Simulation summary

Within r2SCAN+rVV10, double perovskite CuBiCs₂Cl₆ is found to have a Cs 5p orbital occupancy per atom of 6.0, a VBM-referenced center of mass of the occupied Cs 5p partial DOS of -8.38 eV, a Bi 6s orbital occupancy per atom of 2.0, a VBM-referenced center of mass of the occupied Bi 6s partial DOS of -10.78 eV, a Bi 6p orbital occupancy per atom of 1.9 and a Cu 3d orbital occupancy per atom of 9.8.
Within r2SCAN, tetragonal BiPdRh in P4/nmm is found to have a Rh 4d orbital occupancy per atom of 8.4, a mean energy of the filled rhodium 4d states measured from the Fermi level of -2.18 eV, a Pd 4d orbital occupancy per atom of 9.4, a mean energy of the filled palladium 4d states measured from the Fermi level of -2.44 eV, a Bi 6s orbital occupancy per atom of 1.7 and a mean energy of the filled bismuth 6s states measured from the Fermi level of -11.36 eV.
Within r2SCAN, tetragonal ZnFe₄ in I4/m is found to have a Fe 3d orbital occupancy per atom of 6.8, a mean energy of the filled iron 3d states measured from the Fermi level of -2.62 eV, a Zn 3d orbital occupancy per atom of 9.9 and a mean energy of the filled zinc 3d states measured from the Fermi level of -7.51 eV.
Within r2SCAN, monoclinic HfNiBaS₃ in P2₁/m is found to have a Ba 5p orbital occupancy per atom of 6.0, a mean energy of the filled barium 5p states measured from the Fermi level of -14.11 eV, a Ni 3d orbital occupancy per atom of 8.9, a mean energy of the filled nickel 3d states measured from the Fermi level of -1.73 eV, a Hf 5d orbital occupancy per atom of 2.9 and a S 3p orbital occupancy per atom of 4.9.
triclinic Co₂CaBaF₈ in P-1 was studied in r2SCAN+U, where its Ba 5p orbital occupancy per atom equals 5.9, its VBM-referenced center of mass of the occupied Ba 5p partial DOS equals -10.01 eV, its Co 3d orbital occupancy per atom equals 7.1, its VBM-referenced center of mass of the occupied Co 3d partial DOS equals -2.09 eV, its F 2p orbital occupancy per atom equals 5.8 and its VBM-referenced center of mass of the occupied F 2p partial DOS equals -3.27 eV.
tetragonal AgPd₂Y₃ in P4/mmm was studied in r2SCAN, where its Y 4d orbital occupancy per atom equals 2.0, its mean energy of the filled yttrium 4d states measured from the Fermi level equals -2.22 eV, its Pd 4d orbital occupancy per atom equals 9.3, its mean energy of the filled palladium 4d states measured from the Fermi level equals -3.41 eV, its Ag 4d orbital occupancy per atom equals 9.7 and its mean energy of the filled silver 4d states measured from the Fermi level equals -5.35 eV.
Within r2SCAN, rhombohedral Y₆Se₂S₃ in R-3m is found to have an Y 4d orbital occupancy per atom of 2.1, a Se 4p orbital occupancy per atom of 4.6, a mean energy of the filled selenium 4p states measured from the Fermi level of -4.95 eV, a S 3p orbital occupancy per atom of 4.6 and a mean energy of the filled sulfur 3p states measured from the Fermi level of -5.63 eV.
Within r2SCAN, orthorhombic RbHgO₃C₃N₃ in Pnma is found to have a Rb 4p orbital occupancy per atom of 6.0, a VBM-referenced center of mass of the occupied Rb 4p partial DOS of -8.92 eV, a Hg 5d orbital occupancy per atom of 9.8, a VBM-referenced center of mass of the occupied Hg 5d partial DOS of -5.10 eV, a C 2p orbital occupancy per atom of 1.8 and a VBM-referenced center of mass of the occupied C 2p partial DOS of -5.05 eV.
SrZn2(AsO4)2 in P21/c was studied in r2SCAN, where its O 2p orbital occupancy per atom equals 5.1 and its VBM-referenced center of mass of the occupied O 2p partial DOS equals -2.26 eV.
Within r2SCAN, rhombohedral YInB₂O₆ in R-3 is found to have an Y 4d orbital occupancy per atom of 1.0, a VBM-referenced center of mass of the occupied Y 4d partial DOS of -3.10 eV, an In 5s orbital occupancy per atom of 0.5, a VBM-referenced center of mass of the occupied In 5s partial DOS of -5.46 eV, an In 5p orbital occupancy per atom of 0.7 and a VBM-referenced center of mass of the occupied In 5p partial DOS of -3.90 eV.
monoclinic Pt₂O₂F₃ in C2/c was studied in r2SCAN, where its Pt 5d orbital occupancy per atom equals 7.7, its mean energy of the filled platinum 5d states measured from the Fermi level equals -4.24 eV, its O 2p orbital occupancy per atom equals 4.8, its mean energy of the filled oxygen 2p states measured from the Fermi level equals -5.50 eV, its F 2p orbital occupancy per atom equals 5.5 and its mean energy of the filled fluorine 2p states measured from the Fermi level equals -5.77 eV.
hexagonal Co₂Y in P6/mmm was studied in r2SCAN, where its Y 4d orbital occupancy per atom equals 2.2, its mean energy of the filled yttrium 4d states measured from the Fermi level equals -2.31 eV, its Co 3d orbital occupancy per atom equals 7.8 and its mean energy of the filled cobalt 3d states measured from the Fermi level equals -2.39 eV.